DFT results

SrRu₄Ge₆ [I4̄2m] / r2SCAN meta-GGA / plasma frequency 0.94 eV / rms Fermi velocity 1.59 ×10⁵ m/s / resistivity times mean free path 96.7 ×10⁻¹⁶ Ω m² / lowest plasma frequency 0.86 eV / highest plasma frequency 1.09 eV / resistivity times mean free path along best axis 75.2 ×10⁻¹⁶ Ω m²